| Compound | Space group | Theory | Result |
|---|---|---|---|
| ordered Na0.5Li0.5N3 | Pnma, orthorhombic | r2SCAN+rVV10 | conventional cell volume (32 atoms) 416.3 Å³; volume per atom 13.01 Å³ |
| Mn2TaO6 | Cmmm, orthorhombic | r2SCAN+U | volume of the conventional unit cell (Z = 4) 379.1 Å³ |
| TiNb3O6 | R-3, rhombohedral | r2SCAN+U | volume of the unit cell (hexagonal axes) 786.0 Å³; number of atoms in the cell 60 |
| Cu3Ga | Pm-3m, cubic | r²SCAN | volume of the unit cell 48.58 Å³; number of atoms in the cell 4; volume per atom 12.15 Å³ |
| HfZrS2Se2 | P2/m | r2SCAN+D3(BJ) | cell volume (6 atoms) 144.0 Å³; volume per atom 24.01 Å³ |
| AgSbTe | C2/c, monoclinic | PET-OMat-S (machine-learned potential) | cell volume (Z = 8) 710.8 Å³ |
| CaLaAl4Si4 | P-3m1, trigonal | r²SCAN | unit-cell volume (10 atoms) 213.4 Å³; volume per atom 21.34 Å³ |
| Tc6CoGe | Pmm2, orthorhombic | r²SCAN | unit cell volume (8 atoms) 109.4 Å³ |
| Ca3PbH2 | Cmcm, orthorhombic | HSE06 | volume of the unit cell 538.8 Å³; number of atoms in the cell 24 |
| NbNi2 | I4/mmm, tetragonal | LDA | unit cell volume (Z = 2) 74.95 Å³; volume per atom 12.49 Å³ |
| Cs2LiLuAs2 | Ibam, orthorhombic | r2SCAN+rVV10 | cell volume (24 atoms) 769.9 Å³ |
| YAlTiO5 | Pbam, orthorhombic | r²SCAN | cell volume (32 atoms) 349.8 Å³ |
| NiCd2ZnSe4 | Pm, monoclinic | MACE-MPA-0 (machine-learned potential) | unit cell volume (Z = 1) 204.3 Å³; volume per atom 25.54 Å³ |
| Mn2MoO4 | Fd-3m | r2SCAN+U | volume of the conventional unit cell 680.4 Å³; number of formula units Z 8 |
| MnRu2Bi | Fm-3m, cubic | PBEsol | unit-cell volume (16 atoms) 248.1 Å³; volume per atom 15.51 Å³ |
| Cd3B2Ge3C2 | P-6m2, hexagonal | PBEsol | volume of the conventional unit cell (10 atoms) 152.8 Å³ |